According to r²SCAN, ordered Sr0.5Ca0.5Ge2 (space group Immm) has a Ge–Ge nearest-neighbor distance of 2.50 angstrom, a NN Ca–Ge separation of 3.22 angstrom and a NN Sr–Ge separation of 3.33 angstrom. According to r²SCAN, Ge on Zr's site next to Sr on Zr's site in monoclinic ZrO2 (space group P21/c) has a binding energy of the complex ((Ge_Zr–Sr_Zr)′′ from Ge_Zr^× + Sr_Zr′′, positive if bound) of 0.64 eV and a binding energy of the complex ((Ge_Zr–Sr_Zr)′′′′ from Ge_Zr′′ + Sr_Zr′′, positive if bound) of -0.41 eV. At the r2SCAN+rVV10 level, Cs4 H2 S2 Se1 (space group I4/mmm) shows a NN H–S separation of 1.36 angstrom, a NN H–Se separation of 2.79 angstrom and a NN Cs–S separation of 3.53 angstrom. At the DFT-LDA level, CaTe (space group R-3m) (remark: doubtful: the cell is unstable against strain in DFT) shows a stiffness matrix element C11 of 43.92 GPa, a stiffness matrix element C12 of 44.50 GPa, a stiffness matrix element C13 of 2.98 GPa, a stiffness matrix element C33 of 16.10 GPa and a stiffness matrix element C44 of -5.13 GPa. At the r²SCAN level, Cd5 Se3 Te4 Zn2 (space group R3m) (sheared by +3.38% between the [1-100] and [11-20] axes) shows a strain energy of 2.137 meV per atom and a shearing stress (τ) of 0.661 GPa. According to r2SCAN shifted to the HSE06 gap, Mo1 N2 O1 Sr1 (space group P1) has a static index of refraction (electronic only) of 2.87, an electronic contribution to the dielectric constant of 8.25, an optical constant n at 589 nm of 3.26, a long-wavelength birefringence of 0.312, a birefringence at a wavelength of 589 nm of 0.622 and a threshold energy for direct absorption of 1 per micrometer of 1.88 eV. At the r2SCAN+rVV10 level, Pt1 S1 Se1 (space group P3m1) shows an average Pt Bader charge of 0.34 e, an average Se Bader charge of -0.01 e and an average S Bader charge of -0.33 e. At the r2SCAN, of the electrons alone, at long wavelengths level, Zn3NiTi2O9 (space group P3c1) shows a birefringence δ of 0.087 and a refractive index of 2.863. At the r²SCAN level, Sr5Al5Sb (space group P-6m2) shows an E_form of -0.50 eV atom⁻¹. At the r²SCAN level, Ge and Mn on each other's sites in BaMn2Ge2 (space group I4/mmm) (charge: 0) shows an energy required to interchange two atoms on nearby lattice sites of 2.49 eV. At the r2SCAN with HSE06 band edges level, a Bi-site vacancy in Bi1 Ga1 Pt2 Zr2 (space group I-42d) (remark: further charges may be stable) shows a ZPL energy for hole capture by the -1 charge state of 0.71 eV, a relaxation energy for hole capture in charge state -1 of 0.10 eV, an average phonon energy for hole capture in charge state -1 of 19 meV, a lower limit on the Huang–Rhys factor for hole capture by a center of charge -1 of 5.2, a classical activation energy for non-radiative capture of a hole by the defect with charge -1 of 0.95 eV and an Eem (radiative h⁺ capture, initial charge -1) of 0.61 eV. According to r²SCAN, Au2 Ba1 Ge1 S4 (space group C222_1) (evaluated at temperature T = 600 K) has a κL ∥ a (within one 100 nm grain) of 0.83 W/m-K, a b-axis κph within one 100 nm crystallite of 0.30 W/m-K and a lattice thermal conductivity along the c axis within a single 100 nm grain of 0.29 W/m-K. According to r2SCAN+D3(BJ), C10H15N3S8 (space group P1) has a mean atomic volume of 12.7 Å^3/atom. According to r²SCAN, F7 Rb3 Si1 (space group P4/mbm) has a ratio of bulk modulus to shear modulus of 2.11, a longitudinal acoustic velocity of 3.68 km/s, a vt of 1.99 km/s, an average sound velocity of 2.22 km/s, a Debye temperature (ΘD) of 260 K and a minimum lattice thermal conductivity of 0.66 W/m-K. According to r²SCAN, Ni1 Pt1 (space group P4/nmm) has a reflectance (λ = 450 nm) of 64 %, a reflectance (λ = 550 nm) of 69 %, a reflectance (λ = 633 nm) of 73 % and a reflectance (λ = 650 nm) of 74 %. At the r²SCAN level, FeB-type TiSi (space group Pnma) shows an electrical resistivity along the a axis at 300 K of 21 micro-ohm cm, an electrical resistivity along the b axis at 300 K of 20 micro-ohm cm and a resistivity parallel to c at 300 K of 21 micro-ohm cm. In experiments on it, the resistivity is 63 μΩ cm (298 K) and the resistivity is 63 μΩ cm (orthorhombic).